{"compound": "half-Heusler NiErSb", "space_group": "#216", "method": "DFT (r2SCAN)", "unit cell volume [Å³]": 246.2, "number of formula units Z": 4}
{"compound": "monoclinic Ba3AsOCl", "space_group": "#11", "method": "r2SCAN+rVV10", "cell volume V [Å³]": 379.4, "number of atoms in the cell": 12, "volume per atom [Å³]": 31.62}
{"compound": "orthorhombic zinc germanium arsenide", "space_group": "#33", "method": "DFT (r2SCAN)", "volume of the conventional unit cell (Z = 4) [Å³]": 360.6}
{"compound": "orthorhombic TaCu3Se2S2", "space_group": "#35", "method": "DFT (PBEsol)", "unit cell volume (Z = 2) [Å³]": 337.6}
{"compound": "monoclinic ZrSi3O8", "space_group": "#12", "method": "vdW-DF-C09", "volume of the unit cell [Å³]": 217.3, "number of atoms in the cell": 24, "volume per atom [Å³]": 9.056}
{"compound": "monoclinic ZnMnCl2", "space_group": "#12", "method": "WC", "unit cell volume [Å³]": 163.9, "number of formula units Z": 2}
{"compound": "orthorhombic Ru3WO8", "space_group": "#47", "method": "DFT (PBEsol)", "cell volume [Å³]": 126.9, "number of atoms in the cell": 12}
{"compound": "monoclinic HgCdMn2S3Se", "space_group": "#6", "method": "DFT (r2SCAN)", "remark": "not the ground state", "unit cell volume [Å³]": 197.0, "number of formula units Z": 1}